DFT results

SrCaPt2Ga2 in P-3m1, #164 | r2SCAN meta-GGA | unscreened plasma energy of free electrons: 5.56 eV | least unscreened plasma energy over polarisations: 3.16 eV | lowest plasmon: 11.66 eV | plasmonic quality −ε1/ε2 at 633 nm: 0.74 | sunlight absorbed by an opaque piece: 36 % | daylight through a 10 nm film: 43 %
yavapaiite-type BaZr(PO4)2, (100) slab, terminated by O over O and P | r2SCAN meta-GGA | outer atoms move out from slab middle (O): 0.26 Å
Cd2Zn3S2Te3 in R3m | Stillinger-Weber (force field) (remark: without LO-TO splitting) | top optical phonon: 416 cm-1
BaSi4O9 in P321, interstitial Si, in the growth that favours it most | r²SCAN with HSE06 band edges | formation energy with Fermi level at valence band top (charge -2): 16.51 eV
CrZr2S4 in C2/m, #12 | r2SCAN meta-GGA | mean Bader basin volume (Cr): 11.0 Å³ | mean Bader basin volume (Zr): 13.1 Å³ | mean Bader basin volume (S): 24.6 Å³
La4SiGeS2 in I-4m2, #119 | r2SCAN meta-GGA | density: 5.286 g/cm³ | mean distance to the nearest neighbour: 3.040 Å | lattice constant a: 6.080 Å | lattice constant c: 12.25 Å | mean distance from the La site to its 6 nearest neighbours: 3.047 Å
FeTi2Si2 in Immm, #71, +4.5% shear strain between [001] and [010] | HSE06 hybrid DFT | density of states within about 0.2 eV of the Fermi level: 0.478 states/eV per atom | energy relative to the unstrained cell: 10.62 meV/atom | shear stress: 5.654 GPa
Li2Cr(PO4)2 in Cc, #9 | r²SCAN+U | energy of formation: -2.42 eV/atom